Simulation summary

Formula  Space group  Case  Method  Remark  Result
cubic AlP  F-43m, cubic  on the lattice of AlAs  PBEsol  -  mean distance to the closest neighbouring atom 2.459 angstrom; ⟨dNN⟩ (P site, 4-fold coordination) 2.459 angstrom
cubic AlLi  Fd-3m, cubic  on the lattice of LiZn  PBEsol  -  mean distance to the closest neighbouring atom 2.622 angstrom; ⟨dNN⟩ (Al site, 8-fold coordination) 2.622 angstrom
tetragonal GeIn2S2Te2  I-4m2, tetragonal  on the lattice of GeBi2S2Te2  PBEsol  -  mean distance to the closest neighbouring atom 2.768 angstrom; ⟨dNN⟩ (In site, 6-fold coordination) 2.908 angstrom
PdZn  P4/mmm  on the lattice of NiZn  PBEsol  -  mean distance to the closest neighbouring atom 2.483 angstrom; ⟨dNN⟩ (Pd site, 12-fold coordination) 2.545 angstrom
tetragonal LiRbO  P4/nmm, tetragonal  -  PBEsol  -  mean distance to the closest neighbouring atom 2.286 angstrom; a 3.516 angstrom; ⟨dNN⟩ (O site, 4-fold coordination) 2.030 angstrom
orthorhombic MoVO5  Amm2, orthorhombic  on the lattice of NbMoO5  PBEsol  -  mean distance to the closest neighbouring atom 1.904 angstrom; ⟨dNN⟩ (V site, 5-fold coordination) 1.942 angstrom
orthorhombic SnBa2(0 1 0) slab  Pnma, orthorhombic  5.5 Å film  PBEsol  -  mean distance to the closest neighbouring atom 3.408 angstrom; distance between the top and bottom atomic planes of the slab 3.680 angstrom; smallest interatomic separation 3.400 angstrom
hexagonal NbNaS2  P63/mmc, hexagonal  on the lattice of NaNbSe2  PBEsol  -  mean distance to the closest neighbouring atom 2.654 angstrom; ⟨dNN⟩ (S site, 6-fold coordination) 2.768 angstrom
monoclinic ordered W0.5Mo0.5Se1.75Te0.25  Pm, monoclinic  two-dimensional structure, 2 layers  PBE+D3(BJ)  -  mean distance to the closest neighbouring atom 2.544 angstrom; thickness excluding van der Waals radii 10.07 angstrom; average spacing between adjacent layers 6.472 angstrom
tetragonal Cu2TaTi  P4/mmm, tetragonal  on the lattice of TiTaRu2  PBEsol  -  mean distance to the closest neighbouring atom 2.643 angstrom; ⟨dNN⟩ (Cu site, 14-fold coordination) 2.856 angstrom
GaAlBAs3  P3m1  +3% biaxial strain in the (11-20) plane, other dimensions held  PBEsol  -  mean distance to the closest neighbouring atom 2.299 angstrom; minimum first-shell distance around Al 2.426 angstrom; longest Al bond length in the first coordination shell 2.514 angstrom
β-HgS  F-43m, cubic  on the lattice of CdS  PBEsol  -  mean distance to the closest neighbouring atom 2.526 angstrom; ⟨dNN⟩ (Hg site, 4-fold coordination) 2.526 angstrom
SnO2  -  (001)-oriented film, about 8 Å thick, with Hf for the outermost Sn  PBEsol  -  mean distance to the closest neighbouring atom 1.991 angstrom; thickness excluding van der Waals radii 6.416 angstrom; nearest-neighbor distance between a substituted site and the rest of the film 1.947 angstrom
monoclinic Ga2AlIn3S3Se3  Cm, monoclinic  two-dimensional structure, 3 layers  PBE+D3(BJ)  -  mean distance to the closest neighbouring atom 2.490 angstrom; thickness excluding van der Waals radii 21.11 angstrom; average spacing between adjacent layers 8.038 angstrom
Hf2ZrC3  P-3m1  (10-10) surface, 5.7 Å film  PBE  -  mean distance to the closest neighbouring atom 2.137 angstrom; distance between the top and bottom atomic planes of the slab 4.346 angstrom; smallest interatomic separation 2.130 angstrom
cubic NiTiSi  F-43m, cubic  +2.4% uniaxial strain along [001], other dimensions held  PBEsol  -  mean distance to the closest neighbouring atom 2.407 angstrom; minimum first-shell distance around Ni 2.407 angstrom; longest Ni bond length in the first coordination shell 2.407 angstrom
hexagonal ordered Nb0.75Ta0.25N  P-6m2, hexagonal  on the lattice of Nb3VN4  PBEsol  -  mean distance to the closest neighbouring atom 2.155 angstrom; ⟨dNN⟩ (Ta site, 6-fold coordination) 2.155 angstrom
cubic S(11-20) slab  Pm-3m, cubic  8.9 Å film  PBEsol  -  mean distance to the closest neighbouring atom 2.410 angstrom; distance between the top and bottom atomic planes of the slab 6.705 angstrom; smallest interatomic separation 2.378 angstrom
MoC2  P6/mmm  on the lattice of MoB2  r²SCAN  -  mean distance to the closest neighbouring atom 1.965 angstrom; ⟨dNN⟩ (C site, 3-fold coordination) 1.745 angstrom
4H hexagonal Ag(0001) slab  -  16.9 Å film  PBE  -  mean distance to the closest neighbouring atom 2.917 angstrom; distance between the top and bottom atomic planes of the slab 14.47 angstrom; smallest interatomic separation 2.917 angstrom
tetragonal AlTa2Ti  P4/mmm, tetragonal  on the lattice of TiW2Al  PBEsol  -  mean distance to the closest neighbouring atom 2.728 angstrom; ⟨dNN⟩ (Ta site, 14-fold coordination) 2.908 angstrom
cubic TiRu  Pm-3m, cubic  on the lattice of RuAl  PBEsol  -  mean distance to the closest neighbouring atom 2.577 angstrom; ⟨dNN⟩ (Ti site, 8-fold coordination) 2.577 angstrom
zinc-blende CdSe  F-43m  -2.4% uniaxial strain along [001], other dimensions held  PBEsol  -  mean distance to the closest neighbouring atom 2.616 angstrom; minimum first-shell distance around Se 2.616 angstrom; longest Se bond length in the first coordination shell 2.616 angstrom
β-cristobalite SiO2  I-42d, tetragonal  +3% biaxial strain in the (001) plane, other dimensions held  r²SCAN  -  mean distance to the closest neighbouring atom 1.612 angstrom; minimum first-shell distance around Si 1.612 angstrom; longest Si bond length in the first coordination shell 1.612 angstrom
orthorhombic VB  Cmcm, orthorhombic  on the lattice of TaB  PBEsol  -  mean distance to the closest neighbouring atom 2.124 angstrom; ⟨dNN⟩ (V site, 7-fold coordination) 2.412 angstrom
CrCoCu  Imm2  (100) surface, 3.7 Å film  PBEsol  doubtful  mean distance to the closest neighbouring atom 2.219 angstrom; distance between the top and bottom atomic planes of the slab 2.604 angstrom; smallest interatomic separation 1.856 angstrom
fcc Pt  -  +2.4% biaxial strain in the (001) plane, other dimensions held  PBEsol  -  mean distance to the closest neighbouring atom 2.804 angstrom; minimum first-shell distance around Pt 2.804 angstrom; longest Pt bond length in the first coordination shell 2.837 angstrom
tetragonal Al2GaPN4  I-42m, tetragonal  on the lattice of GaAl2BN4  PBEsol  -  mean distance to the closest neighbouring atom 1.741 angstrom; ⟨dNN⟩ (P site, 4-fold coordination) 1.649 angstrom
6H-SiC  -  +1.6% uniaxial strain along [0001], other dimensions held  PBEsol  -  mean distance to the closest neighbouring atom 1.892 angstrom; minimum first-shell distance around C 1.891 angstrom; longest C bond length in the first coordination shell 1.918 angstrom
trigonal AlIn2As3  P3m1, trigonal  on the lattice of In2AlSb3  PBEsol  -  mean distance to the closest neighbouring atom 2.723 angstrom; ⟨dNN⟩ (As site, 4-fold coordination) 2.772 angstrom
L21 AlRu2Ti  -  on the lattice of WRu2Al  PBEsol  -  mean distance to the closest neighbouring atom 2.629 angstrom; ⟨dNN⟩ (Ti site, 8-fold coordination) 2.629 angstrom
CuScO2  R-3m  on the lattice of NaScO2  PBEsol  -  mean distance to the closest neighbouring atom 2.203 angstrom; ⟨dNN⟩ (Cu site, 6-fold coordination) 2.420 angstrom